{"formula": "monoclinic MgAg₂SnTe₃Se", "sg": "Cm, monoclinic", "xc": "HSE12s", "theoretical band gap [eV]": 0.9}
{"formula": "SiGe(110)/copper(I) bromide (110) interface", "xc": "r2SCAN+rVV10 with dielectric-dependent hybrid r2SCAN band edges", "remark": "not checked against measurements", "valence offset (film less substrate) [eV]": 0.97, "conduction offset (film less substrate) [eV]": -0.70}
{"formula": "hexagonal CaHgSn", "sg": "P6₃mc, hexagonal", "xc": "r2SCAN", "highest phonon energy [meV]": 24}
{"formula": "trigonal BaGa₂Ge₂", "sg": "P3̄m1, trigonal", "case": "(101̄1) facet, 13.4 Å film", "xc": "LDA", "density of states within about 0.2 eV of the Fermi level [states/eV per atom]": 0.132}
{"formula": "hexagonal TbPdAl", "sg": "P6̄2m, hexagonal", "xc": "r2SCAN", "reflectance (450 nm) [%]": 49, "reflectance (550 nm) [%]": 48, "reflectance (633 nm) [%]": 52, "reflectance (650 nm) [%]": 52}
{"formula": "Y2ScTe2", "sg": "P4/mbm", "xc": "r2SCAN+rVV10", "volume [Å³/atom]": 26}
{"formula": "MnAl2I2Br6", "sg": "C2/m", "xc": "HSE06", "theoretical band gap [eV]": 4.4}
{"formula": "orthorhombic LaMg₇Ni₅", "sg": "Imm2, orthorhombic", "xc": "r2SCAN", "reflectance (450 nm) [%]": 55, "reflectance (550 nm) [%]": 55, "reflectance (633 nm) [%]": 60, "reflectance (650 nm) [%]": 61}